DFT results

* Br10OTa2Te4 (P-1, triclinic): r²SCAN+rVV10 formation enthalpy -0.92 eV atom⁻¹
* K3O3SV (P2_1/m, monoclinic): r2SCAN formation enthalpy -2.17 eV atom⁻¹